Calculated properties

NbSc₂BiO₈ [Cmmm, no. 65] was studied in DFT-r2SCAN, where its hole mass (along b) equals 1.9 m_e, its hole mass (along a) equals 2.0 m_e and its hole mass (along c) equals 2.0 m_e. RbBiS₄C₄N₄ [P2₁2₁2, no. 18] was studied in DFT-r2SCAN, where its hole mass (along b) equals 2.9 m_e, its hole mass (along c) equals 4.8 m_e and its hole mass (along a) equals 9.4 m_e. Within DFT-r2SCAN, IrLaF₇ [P2₁/c, no. 14] is found to have a hole mass (along b) of 9.8 m_e and a hole mass (at 13° from the normal to the ab plane) of 49 m_e. Pd₂LiS₃ [R3̄m, no. 166] was studied in r2SCAN+rVV10, where its hole mass (in the ab plane) equals 1.9 m_e and its hole mass (along c) equals 0.49 m_e. ScAg₃F₆ [P6₃22, no. 182] was studied in DFT-r2SCAN, where its hole mass (in the ab plane) equals 44 m_e and its hole mass (along c) equals 25 m_e. Within DFT-r2SCAN, CaNbVO6 [P-31c] is found to have a hole mass (in the ab plane) of 3.5 m_e and a hole mass (along c) of 2.5 m_e. Within r2SCAN+rVV10, Pb₂Te₃ [C2/c, no. 15] is found to have a hole mass (at 11° from a) of 0.15 m_e, a hole mass (along b) of 0.40 m_e and a hole mass (at 11° from the normal to the ab plane) of 1.0 m_e. BiHoK₂S₄ [P2/m, no. 10] was studied in r2SCAN+rVV10, where its hole mass (at 2° from a) equals 0.44 m_e, its hole mass (along b) equals 2.4 m_e and its hole mass (at 2° from the normal to the ab plane) equals 6.9 m_e. CoZnLa₂O₆ [R3̄, no. 148] was studied in r2SCAN+U, where its hole mass (in the ab plane) equals 1.8 m_e and its hole mass (along c) equals 1.2 m_e. Within DFT-r2SCAN, LuRaF₅ [C2/c, no. 15] is found to have a hole mass (at 7° from [10−1]) of 16 m_e and a hole mass (at 9° from [101]) of 28 m_e. Within r2SCAN+rVV10, C₄₀H₂₆K₂O₈ [C2/c, no. 15] is found to have a hole mass (at 21° from c) of 15 m_e and a hole mass (at 19° from [101]) of 27 m_e. KNa3Cu2P2 [Pm] was studied in DFT-r2SCAN, where its hole mass (along b) equals 0.56 m_e, its hole mass (at 3° from c) equals 1.4 m_e and its hole mass (at 3° from the normal to the bc plane) equals 3.5 m_e. Within r2SCAN+rVV10, Al₂KCsCl₈ [R3̄, no. 148] is found to have a hole mass (in the ab plane) of 11 m_e and a hole mass (along c) of 7.4 m_e. Within r2SCAN+rVV10, Hg(NO3)(OH) [P21/c] is found to have a hole mass (at 5° from the normal to the bc plane) of 4.2 m_e, a hole mass (along b) of 15 m_e and a hole mass (at 5° from c) of 32 m_e. Within r2SCAN+rVV10, TaTl₅S₄Cl₂ [Amm2, no. 38] is found to have a hole mass (along a) of 0.52 m_e, a hole mass (along b) of 0.57 m_e and a hole mass (along c) of 0.69 m_e. C₆H₁₂PN₃ [R3m, no. 160] was studied in r2SCAN+rVV10, where its hole mass (in the ab plane) equals 1.9 m_e and its hole mass (along c) equals 5.4 m_e. Within r2SCAN+rVV10, C14H16NiO2P2Se4 [P-1] is found to have a hole mass (at 6° from [101]) of 14 m_e and a hole mass (at 8° from [10−1]) of 25 m_e. Hg2TeO4 [C2/c] was studied in r2SCAN+rVV10, where its hole mass (along b) equals 0.67 m_e, its hole mass (at 10° from the normal to the bc plane) equals 2.5 m_e and its hole mass (at 10° from c) equals 2.6 m_e. Pb2CdO2BrCl [Cm] was studied in r2SCAN+rVV10, where its hole mass (along b) equals 1.2 m_e, its hole mass (at 4° from a) equals 1.4 m_e and its hole mass (at 4° from the normal to the ab plane) equals 1.6 m_e. CuHo₃SiSe₇ [P6₃, no. 173] was studied in DFT-r2SCAN, where its hole mass (in the ab plane) equals 0.73 m_e and its hole mass (along c) equals 3.6 m_e. Within r2SCAN+U, Mn₄P₃O₁₂ [Cc, no. 9] is found to have a hole mass (at 4° from c) of 2.0 m_e and a hole mass (at 4° from the normal to the bc plane) of 30 m_e. CrInNa₂O₄ [P2/m, no. 10] was studied in r2SCAN+U, where its hole mass (along b) equals 4.0 m_e and its hole mass (at 7° from [101]) equals 18 m_e. α-ZnP₂O₆ was studied in DFT-r2SCAN, where its hole mass (at 14° from c) equals 3.8 m_e, its hole mass (along b) equals 4.7 m_e and its hole mass (at 14° from the normal to the bc plane) equals 6.2 m_e. Within DFT-r2SCAN, AgPdF3 [P21/m] is found to have a hole mass (along b) of 0.90 m_e and a hole mass (at 3° from c) of 3.6 m_e.